Computed values

HSE06 run on Fr2TlInI3Br (Pm, #6) (remark: doubtful: it includes the strain energy of another functional's geometry) finished: Fr2Tl2I3Br–Fr2In2I3Br mixing energy (Pm endmembers as reference) = -0.218 meV atom⁻¹